Computed values

AgCuIn2SeS3 (P1) by DFT-PBEsol -> cell volume 184.2 Å³, number of atoms in the cell 8
Th7Rh3 (P6_3mc) by MACE-MPA-0 (a learned potential that was trained on PBE), at its own relaxed structure and not DFT's -> volume of the conventional unit cell 545.0 Å³, number of formula units Z 2
TaVC2 (R-3m) by DFT-PBEsol -> unit-cell volume (hexagonal axes) 118.7 Å³, number of atoms in the cell 12
AgAu2GeTe4 (I-42m) by r2SCAN+rVV10 -> unit cell volume (16 atoms) 479.8 Å³
Ti2VPd (P4/mmm) by DFT-r2SCAN -> volume of the conventional unit cell (Z = 1) 61.48 Å³, volume per atom 15.37 Å³
Hf2Ni3Ag (P4mm) by DFT-r2SCAN -> volume of the conventional unit cell (6 atoms) 90.18 Å³
CaSnN2O8 (C2/m) by DFT-PBEsol -> unit cell volume (24 atoms) 268.2 Å³
Nb4CoGa (P4/mcc) by revTPSS -> unit-cell volume 192.8 Å³, number of atoms in the cell 12
K2PdI2Br4 (C2/m) by r2SCAN+rVV10 -> unit-cell volume 586.4 Å³, number of formula units Z 2
BaBi2Al2O7 (R32) by DFT-HSE06 -> cell volume V (hexagonal axes) 641.1 Å³, number of atoms in the cell 36
defect chalcopyrite CdAl2Te4 (I-4) by r2SCAN+rVV10 -> unit cell volume (14 atoms) 451.8 Å³
PbZnTe2 (P4/mmm) by DFT-r2SCAN -> unit cell volume 222.5 Å³, number of atoms in the cell 8
PbCePdS3 (P2_1/m) by DFT-r2SCAN -> volume of the unit cell 296.8 Å³, number of atoms in the cell 12, volume per atom 24.73 Å³
BiTe (R-3m) by GFN1-xTB (tight binding) (remark: doubtful: it relaxed to a cell whose proportions differ from the given one's by over 8%) -> unit-cell volume (hexagonal axes, Z = 3) 173.7 Å³
MoWO6 (P4/n) by DFT-PBEsol -> unit cell volume 215.7 Å³, number of formula units Z 2
TiTaSe4 (P2/m) by r2SCAN+D4 -> unit cell volume (Z = 1) 134.7 Å³, volume per atom 22.45 Å³
SrLaMgTaO6 (P2_1) by DFT-HSE06 -> cell volume V 253.8 Å³, number of atoms in the cell 20
Fe2P2O7 (P2_1/c) by DFT-PBEsol -> unit-cell volume (22 atoms) 238.3 Å³
Ca3NiVO6 (R-3c) by MACE-MPA-0 (machine-learned potential) -> conventional cell volume (hexagonal axes, Z = 6) 800.9 Å³
Y3SnN2 (P6_3/mmc) by DFT-r2SCAN -> unit cell volume (Z = 2) 223.9 Å³
ThAu2Cd (Fm-3m) by DFT-r2SCAN -> unit cell volume 359.8 Å³, number of formula units Z 4
La2CoCuC (P4/mmm) by DFT-r2SCAN -> unit-cell volume (Z = 1) 101.5 Å³
R8 Sn by PET-OMat-S (machine-learned potential) -> volume of the unit cell (hexagonal axes, 24 atoms) 773.3 Å³
PdPtNi4B2 (Amm2) by PET-OMat-S (machine-learned potential) -> unit cell volume (Z = 2) 169.6 Å³
Sc3Se5 (C2/m) by r2SCAN+rVV10 -> unit cell volume (32 atoms) 780.8 Å³
Ca3Ag3AsP2 (P3) by DFT-r2SCAN -> conventional cell volume 367.1 Å³, number of atoms in the cell 18
1T-TiS2 by DFT-PBEsol -> cell volume V 54.84 Å³, number of formula units Z 1
MnP-type PtSi by r2SCAN0 -> unit cell volume (Z = 4) 118.1 Å³
MgZnSi2O6 (R3) by rigid-ion Morse (force field) -> volume of the unit cell (hexagonal axes, 30 atoms) 274.9 Å³
Sc3AlN4 (R-3m) by DFT (LDA) -> cell volume V (hexagonal axes) 245.4 Å³, number of atoms in the cell 24
Hf2TiTe6 (P-31m) by r2SCAN+D3(BJ) -> volume of the conventional unit cell (9 atoms) 265.0 Å³
VSi3C4 (Cm) by DFT-HSE06 -> conventional cell volume 171.6 Å³, number of formula units Z 2